Compound & Symmetry & System & Method & Remark & Result \\
\hline
HfMnSr2S5 & Cmc2_1 & - & r2SCAN & without LO-TO splitting & highest-frequency Γ mode without LO–TO splitting 358 cm⁻¹ \\
CuTa3O8 & Ibam & temperature: 300 & r2SCAN & - & lattice contribution to the thermal conductivity at 300 K, maximized over direction (Boltzmann equation, r2SCAN functional) 5.77 W m-1 K-1; average lattice thermal conductivity κ_L at 300 K without isotope scattering (Boltzmann transport equation, r2SCAN) 4.59 W m-1 K-1; proportion of heat-carrying phonon scattering due to four-phonon interactions in an r2SCAN BTE calculation at 300 K 8.7 %; mean free path above which phonons carry half of the heat at 300 K (Boltzmann transport, r²SCAN) 10.5 nm; BTE-calculated LTC along the a axis at 300 K using r2SCAN 5.77 W m-1 K-1; κ_L along b at 300 K (r2SCAN, phonon BTE) 4.41 W m-1 K-1 \\
NaCsSe & P4/nmm & - & r2SCAN+rVV10 & - & square root of the per-axis mean-square displacement (MSD) of Cs at 0 K 0.050 angstrom; square root of the per-axis mean-square displacement (MSD) of Na at 0 K 0.070 angstrom; square root of the per-axis mean-square displacement (MSD) of Se at 0 K 0.050 angstrom \\
MgBa2TeO6 & Fm-3m & - & an optimally tuned hybrid with spin-orbit coupling & - & computed band gap 4.97 eV \\